DFT results

When PtZrSe$_4$ (P-3m1, no. 164) is calculated with optB88-vdW, the cell volume V is 144.6 Å³ and the number of formula units Z is 1.
When CsRb3Na4Se2Te2 (I4mm) is calculated with DFT (LDA), the unit-cell volume is 773.4 Å³ and the number of formula units Z is 2.
We ran MACE-MPA-0 (machine-learned potential) on Ag$_2$KCs$_3$Sb$_2$ (Pm, no. 6) and found that its cell volume (8 atoms) is 332.4 Å³.
We ran DFT-r2SCAN on ZnSrKSiC$_6$ (P-6m2, no. 187) and found that its unit-cell volume (20 atoms) is 315.2 Å³.
When SnSr$_2$GeTe$_4$ (R-3m, no. 166) is calculated with DFT-r2SCAN, the unit cell volume (hexagonal axes) is 814.8 Å³ and the number of atoms in the cell is 24.
We ran r2SCAN+rVV10 on Rh$_3$Mg$_5$ (I4/mmm, no. 139) and found that its unit cell volume is 252.2 Å³, its number of atoms in the cell is 16 and its volume per atom is 15.76 Å³.
We ran N12 on SnAg$_7$ (Fm-3m, no. 225) and found that its cell volume is 568.8 Å³ and its number of formula units Z is 4.
We ran r2SCAN+rVV10 on VZnAgS$_4$ (I-4, no. 82) and found that its unit cell volume (14 atoms) is 299.9 Å³.
When Ni$_4$Hf$_3$As$_4$ (Immm, no. 71) is calculated with DFT-r2SCAN, the conventional cell volume (22 atoms) is 328.0 Å³ and the volume per atom is 14.91 Å³.
When GeSi$_3$ (P-4m2, no. 115) is calculated with GFN1-xTB (tight binding), the cell volume is 90.21 Å³ and the number of formula units Z is 1.
We ran SCAN on Pt$_7$Hf (Fm-3m, no. 225) and found that its volume of the unit cell is 485.2 Å³, its number of formula units Z is 4 and its volume per atom is 15.16 Å³.
We ran r2SCAN+rVV10 on Zr$_2$HfC$_3$ (P-3m1, no. 164) and found that its conventional cell volume is 76.86 Å³ and its number of formula units Z is 1.
When NiNb$_2$ (I4/mcm, no. 140) is calculated with DFT-PBEsol, the unit cell volume is 182.9 Å³ and the number of formula units Z is 4.
When CuSnPF (P4/mmm, no. 123) is calculated with DFT-PBEsol, the cell volume V is 67.68 Å³, the number of atoms in the cell is 4 and the volume per atom is 16.92 Å³.
We ran r2SCAN+rVV10 on C$_4$H$_8$Li$_2$O$_8$ (P-1, no. 2) and found that its unit cell volume (44 atoms) is 370.0 Å³.
When Li3MnOF3 (P4/nmm) is calculated with r2SCAN+U, the cell volume V is 146.1 Å³ and the number of formula units Z is 2.
We ran PET-OMat-S (machine-learned potential) on MgCN2 (R-3m) and found that its volume of the conventional unit cell (hexagonal axes, 12 atoms) is 134.3 Å³.
When SnSeTe (Pnma, no. 62) is calculated with DFT-PBEsol, the conventional cell volume (12 atoms) is 375.0 Å³.
We ran DFT-PBEsol on Ga3P2As (P3m1) and found that its unit cell volume is 125.5 Å³ and its number of formula units Z is 1.
We ran DFT-r2SCAN on Co$_6$ZrSc$_5$ (Cmmm, no. 65) and found that its cell volume V (Z = 2) is 375.1 Å³.
We ran DFT-r2SCAN on Ir$_2$OsW (Pmmn, no. 59) and found that its unit-cell volume is 115.4 Å³ and its number of atoms in the cell is 8.
We ran HSEsol on TiV3CN3 (Pm-3m) and found that its volume of the conventional unit cell (8 atoms) is 68.24 Å³ and its volume per atom is 8.530 Å³.
We ran DFT-PBEsol on AgGa2AsTe2 (I-4m2) and found that its volume of the conventional unit cell (Z = 2) is 328.1 Å³.
When NiYCl (R-3m, no. 166) is calculated with r2SCAN+rVV10, the volume of the conventional unit cell (hexagonal axes) is 396.4 Å³, the number of formula units Z is 6 and the volume per atom is 22.02 Å³.
When Zr$_7$Pb$_3$C$_4$H$_4$ (P-3m1, no. 164) is calculated with DFT-PBEsol, the unit cell volume (18 atoms) is 266.9 Å³.
When Al$_2$In$_2$NP$_3$ (Pmm2, no. 25) is calculated with DFT-HSE06, the cell volume V (Z = 1) is 159.0 Å³.
We ran OFR2 on ZnCdHf (P4/nmm, no. 129) and found that its volume of the unit cell is 111.2 Å³ and its number of atoms in the cell is 6.
When (C$_3$H$_3$N$_3$)$_2$(I$_2$) (P-1, no. 2) is calculated with r2SCAN+D4, the cell volume (Z = 1) is 297.6 Å³.
We ran DFT-PBEsol on Ti3Bi (Pm-3n) and found that its cell volume (Z = 2) is 143.5 Å³ and its volume per atom is 17.94 Å³.
We ran PET-OMAD-S+D3(BJ) (machine-learned potential) on Zn$_2$HgMgCd$_4$Te$_8$ (Imm2, no. 44) and found that its unit cell volume is 1002 Å³ and its number of formula units Z is 2.
We ran MACE-MPA-0 (machine-learned potential) on UCs$_2$O$_4$ (I4/mmm, no. 139) and found that its conventional cell volume is 304.0 Å³, its number of atoms in the cell is 14 and its volume per atom is 21.71 Å³.
When Bi$_2$Ni$_4$Zr$_3$Sb$_2$ (I-42m, no. 121) is calculated with DFT-r2SCAN, the volume of the unit cell (Z = 2) is 457.2 Å³.